| compound | symmetry | method | r2SCAN (∂p/∂T)_V at room temperature [MPa/K] | r2SCAN magnitude of the isochore slope ∂p/∂T at room temperature [MPa/K] |
|---|---|---|---|---|
| RbLaO2 | R-3m, No. 166 | r2SCAN meta-GGA | 2.78 | 2.78 |